Simulation summary

Within SOGGA11, SrPdIn<sub>4</sub> (space group Cmcm, orthorhombic) is found to have a conventional cell volume of 634.2 Å³ and a number of formula units Z of 4. Ta<sub>2</sub>RuAl<sub>3</sub> (space group P6<sub>3</sub>/mmc, hexagonal) was studied in r2SCAN meta-GGA, where its cell volume V (12 atoms) equals 183.1 Å³ and its volume per atom equals 15.26 Å³. ZnCd<sub>7</sub>S<sub>4</sub>Se<sub>3</sub>Te (space group Pm, monoclinic) was studied in DFT (PBE), where its volume of the conventional unit cell equals 444.1 Å³ and its number of formula units Z equals 1. MnFe<sub>3</sub>Co<sub>2</sub>Ni<sub>4</sub> (space group Pmm2, orthorhombic) was studied in PET-OMat-S (machine-learned potential), where its unit cell volume equals 110.5 Å³ and its number of formula units Z equals 1. Within DFT (PBEsol), Pd<sub>5</sub>SnAs<sub>2</sub> (space group Immm, orthorhombic) is found to have a volume of the conventional unit cell (16 atoms) of 265.2 Å³ and a volume per atom of 16.57 Å³. Within r2SCAN+rVV10, Ge<sub>4</sub>Te<sub>3</sub>S (space group Pmn2<sub>1</sub>, orthorhombic) is found to have a cell volume V (16 atoms) of 412.8 Å³. Within DFT (PBEsol), Rb<sub>2</sub>Cu<sub>2</sub>HfTe<sub>4</sub> (space group C2/m, monoclinic) is found to have a cell volume V (18 atoms) of 513.1 Å³. Within SCAN+rVV10, In3S4 (space group R-3m) is found to have a cell volume V (hexagonal axes) of 469.0 Å³ and a number of atoms in the cell of 21. YLuCl<sub>2</sub>F<sub>4</sub> (space group I4/mmm, tetragonal) was studied in PET-MAD-S 1.6 (machine-learned potential), where its conventional cell volume equals 385.7 Å³, its number of atoms in the cell equals 16 and its volume per atom equals 24.11 Å³. BiIn3O6 (space group R3) was studied in DFT (PBEsol), where its unit cell volume (hexagonal axes, 30 atoms) equals 407.8 Å³. ZrVW<sub>2</sub> (space group P4/mmm, tetragonal) was studied in DFT-LDA, where its unit-cell volume equals 63.01 Å³ and its number of atoms in the cell equals 4. Within HSE06 hybrid DFT, KNb<sub>3</sub>O<sub>8</sub> (space group P2<sub>1</sub>/m, monoclinic) is found to have a unit cell volume (24 atoms) of 361.7 Å³. Within r2SCAN+U, Ag<sub>4</sub>Mn<sub>3</sub>O<sub>8</sub> (space group R32, rhombohedral) is found to have a cell volume V (hexagonal axes) of 2119 Å³ and a number of atoms in the cell of 180. Within r2SCAN meta-GGA, VP2 (space group C2/m) is found to have a unit cell volume (12 atoms) of 163.4 Å³. Within vdW-DF-cx, monoclinic WO<sub>2</sub> is found to have a unit-cell volume of 133.1 Å³ and a number of atoms in the cell of 12. Within r2SCAN meta-GGA, NbFe<sub>2</sub>Ni<sub>5</sub> (space group I4/mmm, tetragonal) is found to have a unit-cell volume of 187.0 Å³ and a number of formula units Z of 2.